r²SCAN run on zinc-blende GeSi (remark: signs depend on the cell's orientation) finished: second-order nonlinear coefficient d14 = -5.74 pm/V
r²SCAN run on MgScAlO4 (R3m) (remark: signs depend on the cell's orientation) finished: second-order nonlinear coefficient d22 = -0.92 pm/V, second-order nonlinear coefficient d33 = -0.67 pm/V, second-order nonlinear coefficient d31 = -0.20 pm/V
r²SCAN run on B2S2O9 (C2) (remark: signs depend on the cell's orientation) finished: second-order nonlinear coefficient d16 = 0.97 pm/V, second-order nonlinear coefficient d23 = -0.84 pm/V, second-order nonlinear coefficient d14 = 0.49 pm/V, second-order nonlinear coefficient d22 = 0.06 pm/V